Computed values

Formula  Symmetry  Method  Unit-cell volume (hexagonal axes, 30 atoms) [Å³]
Ti₂Ta₃C₃N₂  R3m, No. 160  DFT-r2SCAN  315.6